Computed values

1. orthorhombic Na2 O2 Pt1 in #71: DFT-r2SCAN gravimetric heat capacity at constant volume (298 K) 0.378 J/(g K)
2. monoclinic ZrO2 in P21/c, Si on Zr's site next to interstitial F: DFT-r2SCAN (remark: some electrons of Si_Zr–F_i(-3) may be the host's own; Si_Zr–F_i can rearrange into a lower defect) metastable charge-state transition level (-2/-3) referenced to the VBM 4.26 eV
3. Pm-3m LaAlO3(110) on Fd-3m La2Zr2O7(110): r²SCAN+rVV10 work of separation W_sep 1.37 J m⁻², shortest distance across the interface 1.85 Å, potential step due to the interface dipole 0.65 eV
4. Na2AlNbO5 in Cc: DFT-r2SCAN V/N 12 A^3/atom
5. hexagonal Ho1 In1 Pd1 in #189, (11-20) facet, terminated by 2 Ho over In and, on the other side, terminated by Ho over 3 Pd: DFT-r2SCAN mean specific surface energy 1.36 J m⁻², average isotropic surface stress (positive = tensile) 0.4 N/m
6. monoclinic Bi1 K3 O6 Sr2 in #12: DFT-r2SCAN electron effective mass 0.58 mₑ
7. tetragonal Al5 Ir1 Ni2 Ru2 in #99, uniaxial strain ε = +1.5% along [100]: DFT-r2SCAN density of states within about 0.2 eV of the Fermi energy 0.389 states/eV per atom, strain energy per atom 2.026 meV/atom, uniaxial tensile stress (negative in compression) 3.350 GPa
8. hexagonal scandium monotelluride (ScTe) in #194: r²SCAN+rVV10 V/N 25 A^3/atom
9. trigonal Ce1 Cu2 Ge2 La1 in #164: DFT-r2SCAN volume-normalized absorption cross section of a small nanosphere in water (400–700 nm) 16 μm²/μm³, volume-normalized absorption cross section of a small nanosphere in water (700–1350 nm) 4.6 μm²/μm³
10. ilmenite cadmium metastannate in #148: r²SCAN+rVV10 ρ_calc 7.19 g/cm³, E_hull (compound itself excluded from the hull) 7 meV/atom, cohesive energy 4.34 eV per atom; vs expt.: CdSnO3 (perovskite type, Pnma): density 7.615 g/cm³ (X-ray cell volume)
11. hexagonal Rh1 Sn1 Ti1 in #189: DFT-r2SCAN wavelength of the reflectance dip 430 nm, reflectance at the local minimum of the reflection spectrum 51 %
12. orthorhombic Ge2 In1 Na1 Sn3 in #18, temperature: 300, bands: hse06, carriers: electrons, doping: 19: AMSET without the carriers' screening of phonons (r²SCAN's bands fitted to HSE06's, with spin-orbit coupling) AMSET-predicted Seebeck coefficient α at room temperature for 10¹⁹ cm⁻³ electron doping -167 μV K⁻¹
13. cubic In1 Pd3 in #221, substitutional tungsten on the indium site (WIn), 1 of 8 replaced: DFT-r2SCAN density of states within about 0.4 eV of the Fermi energy 0.554 states/eV per atom
14. rhombohedral Cd3 Cr8 In1 S16 in #160: DFT-r2SCAN Cd 4d partial density of states at the Fermi level per eV per Cd atom 0.003, In 5s partial density of states at the Fermi level per eV per In atom 0.30, In 5p partial density of states at the Fermi level per eV per In atom 0.19, Cr 3d partial density of states at the Fermi level per eV per Cr atom 0.51, S 3p partial density of states at the Fermi level per eV per S atom 0.097
15. trigonal Ag3 In2 Sb1 Se6 in #164: DFT-r2SCAN modulus of rigidity (G) 21.1 GPa, E-modulus 57.0 GPa, negative ratio of transverse to axial strain 0.35, ρ_calc 6.94 g/cm³, hydrostatic bulk modulus 62.0 GPa, A^U 1.0
16. orthorhombic Ge2 S3 in #62, substitutional fluorine on the sulfur site (FS), Wyckoff position 4c at (0.03, 0.25, 0.4), growth conditions giving the defect its lowest formation energy: r²SCAN+rVV10 with HSE06 band edges (remark: further charges may be stable) formation energy with the Fermi level at midgap 0.28 eV
17. CaFeAsF in P4/nmm: r²SCAN and PBEsol+U highest infrared-active longitudinal optical mode frequency 417 cm^-1
18. trigonal I6 Sb1 Tl1 V1 in #149: r²SCAN+U+rVV10 electron effective mass 0.78 mₑ
19. trigonal In1 K3 O9 W2 in #164: DFT-r2SCAN electron effective mass 1.00 mₑ
20. trigonal Ag2 As2 Ba1 Ca1 in #164: r²SCAN+rVV10 1D u_rms(Ba) at 298 K 0.100 Å, 1D u_rms(Ca) at 298 K 0.109 Å, 1D u_rms(Ag) at 298 K 0.119 Å, 1D u_rms(As) at 298 K 0.104 Å
21. trigonal Cu3 Rb1 Se2 in #164: r²SCAN+rVV10 shifted to the HSE06 gap calculated absorption onset energy minus bandgap 0.27 eV, photon energy at which the direct absorption coefficient reaches 10 μm⁻¹ 2.60 eV, absorption coefficient at 589 nm from direct transitions 0.00 per μm, maximum theoretical PV efficiency for a 0.5-micrometer-thick absorber (direct absorption only) 10.0 %
22. tetragonal Co1 Ni4 Rh4 in #139, (100) facet, 7.6 Å slab: DFT-PBEsol WF 4.7 eV
23. K2SnH6 in P-3m1: PET-OMat-S+D3(BJ) (machine-learned potential) lowest Γ-point phonon frequency excluding acoustic modes (imaginary reported as negative) 104.3 cm^-1
24. hexagonal Au2 Nb1 in #191: BEEF-vdW formation energy from the elements -0.1 eV per atom